{"formula": "Fr4Cu3F10", "sg": "C2/m", "xc": "DFT-r2SCAN", "ΔH_f [eV atom⁻¹]": -2.38}
{"formula": "KAg2MnCl6", "sg": "P1", "xc": "r²SCAN+U+rVV10", "ΔH_f [eV atom⁻¹]": -1.20}
{"formula": "Sr3PtAu2", "sg": "Cmmm", "xc": "DFT-r2SCAN", "ΔH_f [eV atom⁻¹]": -0.79}
{"formula": "cubic CePt", "sg": "Pm-3m, No. 221", "expt.": "CePt (Cmcm): formation enthalpy = -207.6 kJ/mol (298 K, high temperature calorimetry)", "xc": "PET-OMat-S (machine-learned potential)", "ΔH_f [eV atom⁻¹]": -0.96}
{"formula": "tetragonal Pb6Mg2TeSSe6", "sg": "I4mm, No. 107", "xc": "DFT (LDA)", "remark": "doubtful: it includes the strain energy of another functional's geometry", "ΔH_f [eV atom⁻¹]": -0.69}
{"formula": "CaCu2GaF8", "sg": "C2/m", "xc": "DFT-r2SCAN", "ΔH_f [eV atom⁻¹]": -2.64}
{"formula": "hexagonal Y3RuAl3Si2", "sg": "P-62m, No. 189", "xc": "DFT-PBEsol", "ΔH_f [eV atom⁻¹]": -0.79}
{"formula": "monoclinic Sr4P2ClBr", "sg": "P2/m, No. 10", "xc": "DFT (LDA)", "remark": "doubtful: it includes the strain energy of another functional's geometry", "ΔH_f [eV atom⁻¹]": -1.74}
{"formula": "Ca8La4Ni3Ti6N18", "sg": "I4/mmm", "xc": "DFT-r2SCAN", "ΔH_f [eV atom⁻¹]": -1.43}
{"formula": "orthorhombic FeCoNi6B4", "sg": "Amm2, No. 38", "xc": "DFT-r2SCAN", "remark": "doubtful: it includes the strain energy of another functional's geometry", "ΔH_f [eV atom⁻¹]": -0.23}
{"formula": "tetragonal Fe9Ga", "sg": "P4/m, No. 83", "xc": "DFT-r2SCAN", "ΔH_f [eV atom⁻¹]": -0.04}
{"formula": "rhombohedral Sc4Pd2Cu", "sg": "R-3m, No. 166", "xc": "DFT-r2SCAN", "ΔH_f [eV atom⁻¹]": -0.54}
{"formula": "MgSrCu2", "sg": "P63/mmc", "xc": "AM05+SOC", "remark": "doubtful: it includes the strain energy of another functional's geometry", "ΔH_f [eV atom⁻¹]": 0.00}
{"formula": "Nb3Mn2Pd", "sg": "P4/mmm", "xc": "DFT-PBEsol", "ΔH_f [eV atom⁻¹]": -0.16}
{"formula": "orthorhombic GaSCl", "sg": "Pbca, No. 61", "xc": "DFT-HSE06", "ΔH_f [eV atom⁻¹]": -1.02}
{"formula": "orthorhombic BaLaNSe", "sg": "Pca21, No. 29", "xc": "DFT-PBEsol", "ΔH_f [eV atom⁻¹]": -1.60}
{"formula": "CaSn2O5", "sg": "P-1", "xc": "DFT-r2SCAN", "ΔH_f [eV atom⁻¹]": -2.19}
{"formula": "monoclinic Sr2IrZn2", "sg": "C2/m, No. 12", "xc": "DFT-r2SCAN", "ΔH_f [eV atom⁻¹]": -0.33}
{"formula": "orthorhombic MnPd2Cu3", "sg": "Fddd, No. 70", "xc": "DFT-r2SCAN", "ΔH_f [eV atom⁻¹]": -0.20}
{"formula": "Ga4PAsSb2", "sg": "Pmm2", "xc": "DFT (LDA)", "ΔH_f [eV atom⁻¹]": -0.22}
{"formula": "triclinic Cr5(PO4)4", "sg": "P-1, No. 2", "xc": "DFT-HSE06", "ΔH_f [eV atom⁻¹]": -2.29}
{"formula": "cubic CaMg7Se8", "sg": "F-43m, No. 216", "xc": "DFT-r2SCAN", "ΔH_f [eV atom⁻¹]": -1.52}
{"formula": "monoclinic AgTeCl6", "sg": "C2/m, No. 12", "xc": "r²SCAN+rVV10", "ΔH_f [eV atom⁻¹]": -0.66}
{"formula": "trigonal PtAl3O6H2", "sg": "P-3m1, No. 164", "xc": "DFT-r2SCAN", "ΔH_f [eV atom⁻¹]": -2.38}